Calculated properties

When MoMn3Pt12 in #123 is calculated with r2SCAN, the Mo 4d PDOS per atom integrated over occupied states is 5.1, the band center ε_4d − EF of occupied Mo states is -3.56 eV, the Mn 3d PDOS per atom integrated over occupied states is 5.5, the band center ε_3d − EF of occupied Mn states is -2.92 eV, the Pt 5d PDOS per atom integrated over occupied states is 9.0 and the band center ε_5d − EF of occupied Pt states is -3.62 eV.
We ran LDA on the (11-20) surface of KBiSeTe in R3m (4.4 Å film) (remark: doubtful: it includes the strain energy of another functional's geometry) and found that its surface energy per unit area is 0.31 J/m².
When AlB3P2As2 in #35 (keeping the AlB3P2Sb2 lattice) is calculated with PBEsol, the frequency of the lowest Γ-point optical mode (negative values denote imaginary frequencies) is 147.9 cm⁻¹.
When a hexagonal cadmium selenide (10-10)/beryllium oxide (11-20) junction is calculated with r2SCAN+rVV10, the work of separation is 0.27 J/m², the shortest nearest-neighbour distance across the interface is 2.41 Å and the interfacial dipole is 0.35 eV.